First-principles data

## Tl2InNpI6 in R3, #146
r2SCAN+U results
E_hull: 23 meV/atom
D_calc: 5.24 g/cm^3

## C13H24OS2 in P21, #4
r2SCAN+rVV10 results
E_hull: 85 meV/atom
E_coh: 4.30 eV per atom
D_calc: 1.32 g/cm^3

## C15H18N4O3 in P21, #4
r2SCAN+rVV10 results
E_hull: 256 meV/atom
E_coh: 4.77 eV per atom
D_calc: 1.44 g/cm^3

## KAcPtO3 in C2/m, #12
DFT-r2SCAN results
E_hull: 28 meV/atom
E_coh: 5.22 eV per atom
D_calc: 8.27 g/cm^3
ΔHf (incl. SOC): -2.115 eV per atom

## NdHoH2Cl4 in P-6m2
r2SCAN+rVV10 results
remark: 4f levels left out
E_hull: 14 meV/atom
D_calc: 4.65 g/cm^3

## KSnBr3 in Cmcm
r2SCAN+rVV10 results
E_hull: 15 meV/atom
E_coh: 3.06 eV per atom
D_calc: 4.01 g/cm^3
ΔHf (incl. SOC): -1.287 eV per atom

## CsMnTiS3 in P-1, #2
DFT-r2SCAN results
E_hull: 61 meV/atom
E_coh: 4.35 eV per atom
D_calc: 3.81 g/cm^3

## Cs4Au2Te in I-42d
DFT-r2SCAN results
E_hull: 26 meV/atom
E_coh: 2.41 eV per atom
D_calc: 5.25 g/cm^3
ΔHf (incl. SOC): -0.677 eV per atom

## TbCoH6 in R-3m, #166
DFT-r2SCAN results
remark: 4f levels left out
E_hull: 0.0 meV/atom
D_calc: 6.30 g/cm^3

## Ag3NbS4 in P-43m, #215
r2SCAN+rVV10 results
E_hull: 41 meV/atom
E_coh: 4.08 eV per atom
D_calc: 4.21 g/cm^3

## BiPS4 in P21/c
r2SCAN+rVV10 results
E_hull: 0.0 meV/atom
E_coh: 3.45 eV per atom
D_calc: 4.10 g/cm^3
ΔHf (incl. SOC): -0.325 eV per atom
lab value: BiPS4 (Ibca): density 4.18 g/cm³ (single crystal, directly measured density)

## NaVBr4 in P-1, #2
r2SCAN+U+rVV10 results
E_hull: 36 meV/atom
D_calc: 3.96 g/cm^3